DFT results

BaMg2Sn2 (P4/nmm), electrons by HSE06 + SOC -> absolute Seebeck coefficient S(T = 600 K) at doping level N = 1e+21 cm⁻³ -2 μV K⁻¹
Ba2Lu2O5 (No. 46), free holes by HSE06 + SOC -> absolute Seebeck coefficient S(T = 600 K) at doping level N = 1e+18 cm⁻³ 624 μV K⁻¹, absolute Seebeck coefficient S(T = 600 K) at doping level N = 1e+19 cm⁻³ 426 μV K⁻¹, absolute Seebeck coefficient S(T = 600 K) at doping level N = 1e+20 cm⁻³ 234 μV K⁻¹, absolute Seebeck coefficient S(T = 600 K) at doping level N = 1e+21 cm⁻³ 92 μV K⁻¹
ordered Ba0.5Sr1.5Ge (No. 26), n-type conduction by r2SCAN + SOC (remark: The undoped crystal's own electrons and holes change the coefficient by 10 μV/K or more up to 10¹⁸ per cm³ at 600 K and up to 10¹⁹ at 900 K, and the second set's often at heavier doping and lower temperature too. Those values hang on the gap, and on giving electrons and holes the same relaxation time. r2SCAN usually makes a gap too narrow. HSE06 gives these bands a gap of 0.54 eV) -> absolute Seebeck coefficient S(T = 600 K) at doping level N = 1e+18 cm⁻³ -281 μV K⁻¹, absolute Seebeck coefficient S(T = 600 K) at doping level N = 1e+19 cm⁻³ -231 μV K⁻¹, absolute Seebeck coefficient S(T = 600 K) at doping level N = 1e+20 cm⁻³ -94 μV K⁻¹, absolute Seebeck coefficient S(T = 600 K) at doping level N = 1e+21 cm⁻³ -64 μV K⁻¹
ordered W0.5Mo0.5S2 (No. 35), free holes by HSE06 + SOC -> absolute Seebeck coefficient S(T = 600 K) at doping level N = 1e+18 cm⁻³ 540 μV K⁻¹, absolute Seebeck coefficient S(T = 600 K) at doping level N = 1e+19 cm⁻³ 344 μV K⁻¹, absolute Seebeck coefficient S(T = 600 K) at doping level N = 1e+20 cm⁻³ 160 μV K⁻¹, absolute Seebeck coefficient S(T = 600 K) at doping level N = 1e+21 cm⁻³ 63 μV K⁻¹
YCd4O(BO3)3 (No. 8), n-type conduction by r2SCAN + SOC -> absolute Seebeck coefficient S(T = 600 K) at doping level N = 1e+18 cm⁻³ -466 μV K⁻¹, absolute Seebeck coefficient S(T = 600 K) at doping level N = 1e+19 cm⁻³ -272 μV K⁻¹, absolute Seebeck coefficient S(T = 600 K) at doping level N = 1e+20 cm⁻³ -105 μV K⁻¹
Cs2NaTbCl6 (No. 225), free holes by r2SCAN + SOC -> absolute Seebeck coefficient S(T = 600 K) at doping level N = 1e+18 cm⁻³ 796 μV K⁻¹, absolute Seebeck coefficient S(T = 600 K) at doping level N = 1e+19 cm⁻³ 597 μV K⁻¹, absolute Seebeck coefficient S(T = 600 K) at doping level N = 1e+20 cm⁻³ 399 μV K⁻¹, absolute Seebeck coefficient S(T = 600 K) at doping level N = 1e+21 cm⁻³ 201 μV K⁻¹
B8O (No. 8), n-type conduction by r2SCAN + SOC -> absolute Seebeck coefficient S(T = 600 K) at doping level N = 1e+18 cm⁻³ -683 μV K⁻¹, absolute Seebeck coefficient S(T = 600 K) at doping level N = 1e+19 cm⁻³ -486 μV K⁻¹, absolute Seebeck coefficient S(T = 600 K) at doping level N = 1e+20 cm⁻³ -291 μV K⁻¹, absolute Seebeck coefficient S(T = 600 K) at doping level N = 1e+21 cm⁻³ -118 μV K⁻¹
stibiocolumbite (NbSbO4), n-type conduction by HSE06 + SOC -> absolute Seebeck coefficient S(T = 600 K) at doping level N = 1e+18 cm⁻³ -800 μV K⁻¹, absolute Seebeck coefficient S(T = 600 K) at doping level N = 1e+19 cm⁻³ -601 μV K⁻¹, absolute Seebeck coefficient S(T = 600 K) at doping level N = 1e+20 cm⁻³ -403 μV K⁻¹, absolute Seebeck coefficient S(T = 600 K) at doping level N = 1e+21 cm⁻³ -207 μV K⁻¹